Calculated properties

| Formula | Symmetry | System | Method | Remark | Result |
|---|---|---|---|---|---|
| Sr2Sc2O5 | No. 123 | holes in the valence band | r²SCAN + spin-orbit coupling | - | highest power factor over relaxation time (300 K) 7.5 ×10¹⁰ W/(m K² s); highest power factor over relaxation time (600 K) 18 ×10¹⁰ W/(m K² s); highest power factor over relaxation time (900 K) 36 ×10¹⁰ W/(m K² s) |
| SrMgZnGe2 | No. 22 | - | OFR2 | - | density of states within about 0.4 eV of the Fermi level 0.306 states/eV per atom |
| Ni2RhZn4 | No. 139 | - | r²SCAN | - | states at the Fermi level per eV per atom of its element (Ni 3d) 0.51; states at the Fermi level per eV per atom of its element (Rh 4d) 0.26; states at the Fermi level per eV per atom of its element (Zn 3d) 0.010 |
| AgInSnS4 | No. 74 | (103) slab | r²SCAN+rVV10 | may be polar | surface energy 0.75 J/m2 |
| Y2CuSi2 | No. 12 | - | r²SCAN | - | states at the Fermi level 0.41 per eV per atom |
| Mn3AsN | No. 140 | - | r²SCAN | - | log moment slope with log volume 0.61; hydrostatic bulk modulus 86.0 GPa |
| La2Cu2O2SeS | No. 99 | - | r²SCAN | - | distance to the next valence band 0.00 eV |
| CoAgAl2 | No. 123 | - | r²SCAN | - | permittivity at 633 nm (ε1) 2.0; permittivity at 633 nm (ε2) 16 |
| Tl2Ni3F8 | No. 12 | - | r²SCAN+U | - | density 5.89 g/cm³; energy above competing phases 33 meV/atom |
| KLuO2 | P63/mmc | - | PBEsol | - | computed smallest direct gap 3.657 eV |
| MgPdPt2O6 | Cmmm | Fe on Mg's site, in equilibrium with the phases into which the crystal would decompose | r²SCAN with HSE06 band edges | - | formation energy with Fermi level in mid gap 1.14 eV |
| NSe2 | No. 1 | - | r²SCAN and r²SCAN+rVV10 | - | static permittivity 5.4 |
| VO2 | No. 2 | evaluated at temperature T = 300 K | r²SCAN+U | - | frequency below which heat is carried (50%) 77 cm-1; frequency below which heat is carried (90%) 304 cm-1 |
| Mg4InSbTe4 | No. 44 | - | HSE06 | - | computed least direct gap 2.17 eV; density 4.10 g/cm³; energy above competing phases 48 meV/atom |
| alpha-Zn2V2O7 | No. 15 | - | r²SCAN | - | energy of formation -2.24 eV/atom |
| ordered HgS0.4Se0.2Te0.4 | No. 160 | - | Stillinger-Weber (force field) | - | bulk modulus 51 GPa |
| VW6Mo5 | No. 71 | - | r²SCAN | - | absorption of a small sphere in water (400 to 700 nm) 10 μm²/μm³; absorption of a small sphere in water (700 to 1350 nm) 4.3 μm²/μm³ |
| Ca2LiAuIn4 | Amm2 | - | HSE06 | - | volume 24.1 Å³/atom |
| Sr2AuSb | No. 225 | - | r²SCAN+rVV10 | - | mean on site force constant (Sr) 57 N/m; mean on site force constant (Au) 16 N/m; mean on site force constant (Sb) 71 N/m |
| YNiBi | No. 186 | - | r²SCAN | - | energy of formation -0.66 eV/atom |
| MgNi5Sb | No. 123 | Mössbauer hyperfine parameters of 121Sb | r²SCAN | - | isomer shift against InSb (Sb) 1.95 mm/s; quadrupole coupling (Sb) 2.65 mm/s; field gradient Vzz (Sb) -6.04 ×10²¹ V/m²; field gradient's asymmetry (Sb) 0.00 |
| HfMnRh6 | No. 123 | - | r²SCAN | - | largest spin moment within a sphere 3.81 μB |
| InPaGe2O8 | No. 119 | - | HSE06 | - | computed least direct gap 4.82 eV; computed band gap with spin-orbit coupling 4.59 eV; computed least direct gap with spin-orbit coupling 4.73 eV |
| Pd6Au5Ga | No. 71 | - | r²SCAN | - | colour CIELAB (L*) 82; colour CIELAB (a*) 0.00; colour CIELAB (b*) 6; colour CIELAB (C*) 6 |